Simulation summary

cristobalite-type phosphorus oxynitride (I212121) / r2SCAN+rVV10 / volume of the unit cell (Z = 4) 145.8 Å³
Ni2ZnSn4 (C2/m) / r2SCAN+rVV10 / unit cell volume 268.1 Å³ / number of atoms in the cell 14
KLiSe (Pnma) / PET-OMAD-S (machine-learned potential) / unit cell volume (Z = 4) 277.3 Å³ / volume per atom 23.11 Å³
PtZnBi (F-43m) / r2SCAN meta-GGA / unit-cell volume (Z = 4) 256.7 Å³
Co3Re (Imm2) / DFT (PBE) / unit-cell volume 93.30 Å³ / number of formula units Z 2
orthorhombic Ta5Ru6Rh (Immm) / r2SCAN meta-GGA / cell volume (24 atoms) 370.3 Å³ / volume per atom 15.43 Å³
tetragonal Sc12AlSn3 (P4/mmm) / BEEF-vdW / cell volume V 360.9 Å³ / number of formula units Z 1
monoclinic ordered Cd0.25Zn0.75Se0.125S0.625Te0.25 (Cm) / HSE06 hybrid DFT / unit cell volume (32 atoms) 762.4 Å³
cinnabar (HgS) (P3221) / MACE-MPA-0+D3(BJ) (machine-learned potential) / cell volume V (6 atoms) 143.4 Å³
orthorhombic H2MnOCl2 (Pnma) / HSE06 hybrid DFT / unit cell volume (24 atoms) 396.8 Å³ / volume per atom 16.53 Å³
orthorhombic MgInBr3 (Cmcm) / r2SCAN+rVV10 / unit cell volume (20 atoms) 561.6 Å³ / volume per atom 28.08 Å³
tetragonal CoZrAs2O6 (I-42d) / r2SCAN+U / volume of the conventional unit cell 1308 Å³ / number of formula units Z 8
InAl4N3As2 (R3m) / MACE-MPA-0 (machine-learned potential) / volume of the conventional unit cell (hexagonal axes) 476.9 Å³ / number of formula units Z 3
rhombohedral ordered Sn0.5Si0.5O2 (R3m) / DFT (PBEsol) (remark: doubtful: the cells may differ in a second way, such as a distortion that only some of them made, so their differences needn't come from the stated change) / volume of the conventional unit cell (hexagonal axes) 1322 Å³ / number of atoms in the cell 72
cubic CaAl2Se4 (Fd-3m) / r2SCAN meta-GGA / conventional cell volume 1379 Å³ / number of formula units Z 8
tetragonal Cd2Hg3Te5 (I-4m2) / Stillinger-Weber (force field) / unit cell volume 676.3 Å³ / number of formula units Z 2 / volume per atom 33.81 Å³